First-principles data

Compound	Space group	Theory	Remark	Result
tetragonal VW<sub>2</sub>	I4/mmm	r2SCAN meta-GGA	-	volume of the conventional unit cell 89.57 Å³; number of atoms in the cell 6; volume per atom 14.93 Å³
InAlGa4N6	Cm	PET-MAD-S 1.6 (machine-learned potential)	-	unit-cell volume (Z = 2) 284.5 Å³
tetragonal SnSiS	P4/nmm	PET-OMat-S (machine-learned potential)	doubtful: it relaxed to a cell whose proportions differ from the given one's by over 8%	volume of the unit cell (Z = 2) 133.9 Å³
cubic Cs<sub>3</sub>NaAu<sub>4</sub>	Pm-3m	PET-MAD-S 1.6 (machine-learned potential)	-	volume of the conventional unit cell 334.9 Å³; number of formula units Z 1
Fe12CoGe3	Pm-3m	r2SCAN meta-GGA	-	volume of the unit cell 192.0 Å³; number of atoms in the cell 16; volume per atom 12.00 Å³
orthorhombic Ti<sub>3</sub>C<sub>2</sub>N	Immm	GFN1-xTB (tight binding)	-	unit cell volume (Z = 2) 115.5 Å³
rhombohedral Mo<sub>3</sub>Re<sub>5</sub>	R32	r2SCAN meta-GGA	-	volume of the conventional unit cell (hexagonal axes, 24 atoms) 364.8 Å³
TaSe2I2	C2/m	r2SCAN+rVV10	-	unit cell volume 601.8 Å³; number of atoms in the cell 20
zinc-blende CdSe	F-43m	DFT (PBEsol)	-	volume of the unit cell 225.8 Å³; number of formula units Z 4; volume per atom 28.23 Å³
tetragonal TaMoO<sub>5</sub>	P4/nmm	AM05	-	unit cell volume (14 atoms) 193.9 Å³
tetragonal CSi<sub>7</sub>	P-4m2	r2SCAN meta-GGA	-	unit cell volume 138.8 Å³; number of formula units Z 1; volume per atom 17.36 Å³
orthorhombic Sc<sub>3</sub>Te	Cmcm	r2SCAN meta-GGA	-	cell volume V (16 atoms) 379.4 Å³
tetragonal Ta<sub>2</sub>TiO<sub>6</sub>	P4<sub>2</sub>/mnm	MACE-MPA-0 (machine-learned potential)	-	cell volume V (Z = 2) 209.6 Å³; volume per atom 11.64 Å³
Mg4Au6InHg	P2/m	PET-MAD-S 1.6 (machine-learned potential)	-	unit-cell volume 219.7 Å³; number of atoms in the cell 12; volume per atom 18.30 Å³
Cs2PdH2	I4/mmm	optB86b-vdW	-	unit cell volume 259.0 Å³; number of formula units Z 2
tetragonal AlWCo<sub>6</sub>	P4/mmm	PET-OMat-S (machine-learned potential)	-	volume of the conventional unit cell (8 atoms) 91.26 Å³